[AMSET without the carriers' screening of phonons (r²SCAN's bands fitted to HSE06's, with spin-orbit coupling)] 1T-SnSe2 in P-3m1, #164, temperature: 300, bands: hse06, carriers: electrons, doping: 19: Seebeck coefficient with 10¹⁹ electrons per cm³ at 300 K by AMSET = -282 μV/K, peak power factor with electrons at 300 K by AMSET = 17.7 μW/(cm K²), peak power factor with electrons at 300 K by AMSET along the best axis = 18.9 μW/(cm K²), ratio of the best axis's peak power factor with electrons at 300 K by AMSET to the worst axis's at that doping = 1.2, peak figure of merit with electrons at 300 K for an assumed lattice = 0.39